Simulation summary

We ran r2SCAN on Ti3TaAl2(0001) (P-3m1, no. 164) (outermost layer Ti, subsurface Al) and found that its vacuum work function is 3.09 eV.

We ran HSE06 on Ni3Al(0001) (P63/mmc, no. 194) (8.1 Å film) (remark: doubtful) and found that its vacuum work function is 4.54 eV.

When the (001) surface of AlBiS2 (P2/c) (11.8 Å film) is calculated with r²SCAN+SOC, the vacuum work function is 4.55 eV.

We ran r2SCAN on LaAu2In2(001) (I4/mmm, no. 139) (outermost layer Au, subsurface La) and found that its vacuum work function is 4.03 eV.